Simulation summary

ZrRhAl (P-62m, hexagonal) / r2SCAN / nearest neighbours (Rh–Al): 2.53 Å / nearest neighbours (Zr–Rh): 2.78 Å
Ni3Pt2 (Fdd2, orthorhombic) / r2SCAN / nearest neighbours (Ni–Ni): 2.48 Å / nearest neighbours (Ni–Pt): 2.53 Å
Ra2NdPtO6 (Fm-3m, cubic) / r2SCAN / nearest neighbours (Pt–O): 1.99 Å / nearest neighbours (Nd–O): 2.31 Å / nearest neighbours (Ra–O): 3.05 Å
Na2SiO2(OH)2·5H2O (P21, monoclinic) / r2SCAN+rVV10 / nearest neighbours (H–O): 0.97 Å / nearest neighbours (Si–O): 1.61 Å / nearest neighbours (Na–O): 2.29 Å
SrAg5Ge2 (Immm, orthorhombic) / r2SCAN / nearest neighbours (Ag–Ge): 2.56 Å / nearest neighbours (Sr–Ge): 3.24 Å
Pd6Al (R-3m, rhombohedral) / r2SCAN / nearest neighbours (Pd–Al): 2.59 Å / nearest neighbours (Pd–Pd): 2.62 Å
KTlCl4 (I41/a, tetragonal) / r2SCAN+rVV10 / nearest neighbours (Tl–Cl): 2.46 Å / nearest neighbours (K–Cl): 3.14 Å
Li5NiSi2O8 (C2) / r2SCAN+U / nearest neighbours (Si–O): 1.60 Å / nearest neighbours (Ni–O): 1.83 Å / nearest neighbours (Li–O): 1.86 Å
C8H10CoN4O6S2 (P-1, triclinic) / r2SCAN+rVV10 / nearest neighbours (O–H): 0.98 Å / nearest neighbours (N–H): 1.03 Å / nearest neighbours (C–H): 1.08 Å / nearest neighbours (C–O): 1.27 Å / nearest neighbours (C–N): 1.35 Å / nearest neighbours (C–S): 1.69 Å
La2Cu7In3 (P2/m, monoclinic) / r2SCAN / nearest neighbours (Cu–Cu): 2.51 Å / nearest neighbours (Cu–In): 2.64 Å / nearest neighbours (La–Cu): 2.95 Å
Ba4AgGa5Se12 (P-4, tetragonal) / r2SCAN+rVV10 / nearest neighbours (Ga–Se): 2.38 Å / nearest neighbours (Ag–Se): 2.61 Å / nearest neighbours (Ba–Se): 3.29 Å
BaCuMnSe3 (P21/m, monoclinic) / r2SCAN / nearest neighbours (Cu–Se): 2.44 Å / nearest neighbours (Mn–Se): 2.53 Å / nearest neighbours (Ba–Se): 3.27 Å